Task: estimate the r²SCAN result for tetragonal Pt12Ga3Sn (#123).
Answer: interband ε2 at 3 eV 17 and interband ε2 at 5 eV 7.6

Task: estimate the r²SCAN result for tetragonal Y3ZrIr4 (#123).
Answer: interband ε2 at 0.5 eV 111, interband ε2 at 0.75 eV 57, interband ε2 at 1 eV 40, interband ε2 at 1.25 eV 27, interband ε2 at 1.5 eV 20 and interband ε2 at 2 eV 12

Q: What does r²SCAN give for orthorhombic Pd6GeBi2 (#71)?
A: The interband ε2 at 0.5 eV is 62, the interband ε2 at 0.75 eV is 41, the interband ε2 at 1 eV is 38, the interband ε2 at 1.25 eV is 32, the interband ε2 at 1.5 eV is 25 and the interband ε2 at 2 eV is 15.

Task: estimate the r²SCAN result for hexagonal HfRuGe (#189).
Answer: interband ε2 at 0.5 eV 16, interband ε2 at 0.75 eV 26, interband ε2 at 1 eV 22, interband ε2 at 1.25 eV 17, interband ε2 at 1.5 eV 18 and interband ε2 at 2 eV 21

Q: What does r²SCAN give for hexagonal Mg6NiBi2 (#189)?
A: The interband ε2 at 0.5 eV is 2.4, the interband ε2 at 0.75 eV is 4.5, the interband ε2 at 1 eV is 8.2, the interband ε2 at 1.25 eV is 22, the interband ε2 at 1.5 eV is 29 and the interband ε2 at 2 eV is 32.

Task: estimate the r²SCAN result for Ag4Zn (Immm).
Answer: interband ε2 at 0.5 eV 10, interband ε2 at 0.75 eV 5.5, interband ε2 at 1 eV 9.6, interband ε2 at 1.25 eV 6.1, interband ε2 at 1.5 eV 3.9 and interband ε2 at 2 eV 2.9

Q: What does r²SCAN give for CaCu5-type LaCu5?
A: The interband ε2 at 0.5 eV is 82, the interband ε2 at 0.75 eV is 68, the interband ε2 at 1 eV is 37, the interband ε2 at 1.25 eV is 22, the interband ε2 at 1.5 eV is 15 and the interband ε2 at 2 eV is 8.2.

Task: estimate the r²SCAN result for monoclinic Pd7In5 (#12).
Answer: interband ε2 at 3 eV 7.8 and interband ε2 at 5 eV 6.3

Q: What does r²SCAN give for tetragonal V4WRu5 (#123)?
A: The interband ε2 at 0.5 eV is 98, the interband ε2 at 0.75 eV is 52, the interband ε2 at 1 eV is 39, the interband ε2 at 1.25 eV is 41, the interband ε2 at 1.5 eV is 40 and the interband ε2 at 2 eV is 34.

Task: estimate the r²SCAN result for orthorhombic SrYSi3 (#63).
Answer: interband ε2 at 0.5 eV 36, interband ε2 at 0.75 eV 30, interband ε2 at 1 eV 27, interband ε2 at 1.25 eV 29, interband ε2 at 1.5 eV 24 and interband ε2 at 2 eV 9.4

Q: What does r²SCAN give for tetragonal RhIr (#141)?
A: The interband ε2 at 0.5 eV is 225, the interband ε2 at 0.75 eV is 88, the interband ε2 at 1 eV is 56, the interband ε2 at 1.25 eV is 48, the interband ε2 at 1.5 eV is 46 and the interband ε2 at 2 eV is 37.

Q: What does r²SCAN give for orthorhombic Y3Cu9Zn2 (#71)?
A: The interband ε2 at 3 eV is 8.2 and the interband ε2 at 5 eV is 5.0.

Q: What does r²SCAN give for orthorhombic TiAl5 (#65)?
A: The interband ε2 at 0.5 eV is 77, the interband ε2 at 0.75 eV is 51, the interband ε2 at 1 eV is 55, the interband ε2 at 1.25 eV is 51, the interband ε2 at 1.5 eV is 36 and the interband ε2 at 2 eV is 31.

Q: What does r²SCAN give for La4Rh3Cu (Pmm2)?
A: The interband ε2 at 3 eV is 15 and the interband ε2 at 5 eV is 8.0.

Q: What does r²SCAN give for Hf4NbSn3 (I4/mcm)?
A: The interband ε2 at 0.5 eV is 51, the interband ε2 at 0.75 eV is 41, the interband ε2 at 1 eV is 28, the interband ε2 at 1.25 eV is 23, the interband ε2 at 1.5 eV is 19 and the interband ε2 at 2 eV is 15.

Q: What does r²SCAN give for orthorhombic Ag2ZnAl (#25)?
A: The interband ε2 at 3 eV is 9.7 and the interband ε2 at 5 eV is 3.4.

Q: What does r²SCAN give for rhombohedral Y2AgZn16 (#160)?
A: The interband ε2 at 0.5 eV is 129, the interband ε2 at 0.75 eV is 64, the interband ε2 at 1 eV is 38, the interband ε2 at 1.25 eV is 29, the interband ε2 at 1.5 eV is 27 and the interband ε2 at 2 eV is 24.

Task: estimate the r²SCAN result for SrMg2In4 (I4/mmm).
Answer: interband ε2 at 0.5 eV 93, interband ε2 at 0.75 eV 67, interband ε2 at 1 eV 50, interband ε2 at 1.25 eV 34, interband ε2 at 1.5 eV 28 and interband ε2 at 2 eV 26

Q: What does r²SCAN give for orthorhombic Mg6AuSn2 (#71)?
A: The interband ε2 at 0.5 eV is 47, the interband ε2 at 0.75 eV is 25, the interband ε2 at 1 eV is 20, the interband ε2 at 1.25 eV is 13, the interband ε2 at 1.5 eV is 12 and the interband ε2 at 2 eV is 7.6.

Q: What does r2SCAN+rVV10 give for Sb (Pm-3m)?
A: The interband ε2 at 0.5 eV is 48, the interband ε2 at 0.75 eV is 23, the interband ε2 at 1 eV is 35, the interband ε2 at 1.25 eV is 61, the interband ε2 at 1.5 eV is 23 and the interband ε2 at 2 eV is 7.3.

Task: estimate the r²SCAN result for La2Au3Zn2 (Cmcm).
Answer: interband ε2 at 3 eV 8.5 and interband ε2 at 5 eV 7.7

Q: What does r2SCAN+U give for cubic SrMn4F12 (#229)?
A: The interband ε2 at 3 eV is 0.04 and the interband ε2 at 5 eV is 0.03.

Task: estimate the r²SCAN result for tetragonal LaZn2Si2 (#139).
Answer: interband ε2 at 0.5 eV 35, interband ε2 at 0.75 eV 34, interband ε2 at 1 eV 19, interband ε2 at 1.25 eV 21, interband ε2 at 1.5 eV 28 and interband ε2 at 2 eV 20

Q: What does r²SCAN give for tetragonal BaMg2Pt2 (#139)?
A: The interband ε2 at 0.5 eV is 52, the interband ε2 at 0.75 eV is 36, the interband ε2 at 1 eV is 34, the interband ε2 at 1.25 eV is 17, the interband ε2 at 1.5 eV is 10 and the interband ε2 at 2 eV is 11.

Task: estimate the r²SCAN result for tetragonal NbMnAu2 (#123).
Answer: interband ε2 at 0.5 eV 75, interband ε2 at 0.75 eV 44, interband ε2 at 1 eV 40, interband ε2 at 1.25 eV 35, interband ε2 at 1.5 eV 28 and interband ε2 at 2 eV 18

Task: estimate the r²SCAN result for orthorhombic Ba4Au3Ga (#25).
Answer: interband ε2 at 3 eV 5.0 and interband ε2 at 5 eV 5.8

Task: estimate the r²SCAN result for tetragonal Ca2Pd3InGa4 (#115).
Answer: interband ε2 at 0.5 eV 92, interband ε2 at 0.75 eV 46, interband ε2 at 1 eV 32, interband ε2 at 1.25 eV 25, interband ε2 at 1.5 eV 18 and interband ε2 at 2 eV 8.2

Q: What does r²SCAN give for cubic Ca2PdCu (#225)?
A: The interband ε2 at 3 eV is 4.6 and the interband ε2 at 5 eV is 4.0.

Task: estimate the r2SCAN+rVV10 result for hexagonal SrZn3As3 (#176).
Answer: interband ε2 at 0.5 eV 18, interband ε2 at 0.75 eV 14, interband ε2 at 1 eV 9.7, interband ε2 at 1.25 eV 10, interband ε2 at 1.5 eV 5.0 and interband ε2 at 2 eV 1.8

Q: What does r²SCAN give for tetragonal Ni4RhGa5 (#123)?
A: The interband ε2 at 3 eV is 9.1 and the interband ε2 at 5 eV is 9.8.

Task: estimate the r²SCAN result for rhombohedral CaRh4Ga2Si (#166).
Answer: interband ε2 at 3 eV 13 and interband ε2 at 5 eV 6.3

Q: What does r²SCAN give for Ta2GaC MAX phase (P63/mmc)?
A: The interband ε2 at 3 eV is 18 and the interband ε2 at 5 eV is 9.9.